Computed values

formula	symmetry	theory	cell volume [Å³]	number of atoms in the cell
sodium niobium oxide NaNbO₃	P4mm	HSE06	61.68	5